Calculated properties

When Ti3Mn5Ca7SrO23 [P1] is calculated with r2SCAN+U, the plasma energy is 1.48 eV, the v_F,rms is 4.69 ×10⁵ m/s, the figure of merit ρ_0λ is 109 ×10⁻¹⁶ Ω m², the lowest plasma frequency ω_p is 1.24 eV, the maximum Drude plasma frequency is 1.68 eV and the product of bulk resistivity and mean free path (ρ_0λ) along the optimal axis is 90.0 ×10⁻¹⁶ Ω m². We ran HSE06 with spin–orbit coupling on free holes in ordered Mg0.5Hg0.5Te [I-42d] and found that its Seebeck coefficient at 600 K and a carrier concentration of 1e+18 cm⁻³ is 583 uV/K, its Seebeck coefficient at 600 K and a carrier concentration of 1e+19 cm⁻³ is 386 uV/K, its Seebeck coefficient at 600 K and a carrier concentration of 1e+20 cm⁻³ is 199 uV/K and its Seebeck coefficient at 600 K and a carrier concentration of 1e+21 cm⁻³ is 70 uV/K. We ran r2SCAN+rVV10 on Bi2Eu3S4F4 [I4/mmm] and found that its d ln M/d ln V is 0.04 and its modulus of hydrostatic compression is 66.9 GPa. We ran r2SCAN+U on CoSr2O4 [P2_1/c] and found that its formation energy is -2.28 eV per atom.